{"formula": "manganese tin sulfide MnSnS2", "sg": "Pm", "xc": "r2SCAN+rVV10", "ρ [g/cc]": 4.20, "E_hull (compound itself excluded from the hull) [meV/atom]": 32, "cohesive energy (E_coh) [eV per atom]": 4.05}
{"formula": "Ba2Ca2Ag4Te3SF4", "sg": "I4mm", "xc": "DFT-r2SCAN", "volume per atom [Å3/atom]": 22.1}
{"formula": "calcium magnesium sulfide Ca5MgS6", "sg": "C2/m", "xc": "DFT-r2SCAN", "bulk modulus K [GPa]": 63}
{"formula": "silver nickel phosphide AgNiP", "sg": "F-43m", "xc": "WC", "heat of formation [eV per atom]": 0.05}
{"formula": "scandium nickel germanide Sc2Ni3Ge", "sg": "P6_3/mmc", "xc": "DFT-r2SCAN", "elastic stiffness constant C11 [GPa]": 274, "elastic stiffness constant C12 [GPa]": 75.7, "elastic stiffness constant C13 [GPa]": 90.2, "elastic stiffness constant C33 [GPa]": 282, "elastic stiffness constant C44 [GPa]": 55.3}
{"formula": "Na2SiN2", "sg": "Ibam", "xc": "r2SCAN shifted to the HSE06 gap", "direct-transition absorption onset at α = 1 × 10⁴ cm⁻¹ [eV]": 4.70, "calculated absorption onset relative to the band gap [eV]": 1.12, "direct-transition absorption onset at α = 10 × 10⁴ cm⁻¹ [eV]": 5.55, "linear absorption coefficient (direct transitions, 589 nm) [per μm]": 0.00, "η_max of an ideal 0.5 μm thick solar cell (direct transitions only) [%]": 0.0}
{"formula": "a-Fe-Co-B-Zr (35 at.% Co, 15 at.% B and 5 at.% Zr, balance Fe)", "xc": "DFT-r2SCAN", "remark": "a learned potential made the glass", "vibrational specific heat (harmonic, T = 500 K) [J/(g K)]": 0.457, "vibrational specific heat (harmonic, T = 600 K) [J/(g K)]": 0.463}
{"formula": "intermetallic La3MgAg4", "sg": "P4/mmm", "xc": "DFT-r2SCAN", "magnetization [T]": 0.012, "spin polarization at EF [%]": 8}
{"formula": "TaO(AsO4)", "sg": "Pnma", "case": "(100) face", "xc": "DFT-r2SCAN", "surface formation energy [J m⁻²]": 0.82}
{"formula": "intermetallic BaCoGa", "sg": "P2_1/m", "xc": "r2SCAN+rVV10", "layer height h from lowest to highest nucleus [Å]": 5.16, "centre-to-centre layer separation in the crystal [Å]": 9.27, "closest interlayer contact distance [Å]": 4.96}
{"formula": "Ge0.75Pd0.25S", "sg": "Pnma", "case": "chemically disordered alloy", "xc": "r2SCAN+rVV10", "remark": "The cell didn't keep the structure that is given, since its atoms moved up to 1.0 Å from their sites, so its values are those of a distorted form", "volume per atom [Å3/atom]": 19.9}
{"formula": "lanthanum silver cadmium arsenide LaAgCdAs2", "sg": "P3m1", "xc": "DFT-r2SCAN", "bandgap (r2SCAN, SOC not included) [eV]": 0.86}
{"formula": "Ag2CuSi", "sg": "P4/mmm", "xc": "vdW-DF3-opt1", "heat of formation [eV per atom]": 0.22}
{"formula": "ordered YSn0.5Si0.5", "sg": "P2_1/m", "xc": "DFT-r2SCAN", "CIE 1976 lightness": 72, "CIE a*": -2, "b* coordinate in CIELAB colour space": -2, "C*": 3}
{"formula": "Si–Y–Al–O glass (18.8 at.% Si, 12.7 at.% Y, 4.7 at.% Al and 63.8 at.% O)", "xc": "DFT-r2SCAN", "remark": "a learned potential made the glass", "zero-frequency dielectric constant": 9.84}
{"formula": "ThOSe", "sg": "P4/nmm", "case": "H interstitial", "xc": "DD-RSH-CAM", "transition level (+/-) above Ev [eV]": 1.47, "transition level (+/-) below Ec [eV]": 0.30}